First-principles data

DFT (LDA) run on SnCuO2 [P4mm] finished: cell volume V (4 atoms) = 54.63 Å³
SevenNet-l3i5 (machine-learned potential) run on ReFe2 [P63/mmc] finished: cell volume (12 atoms) = 141.1 Å³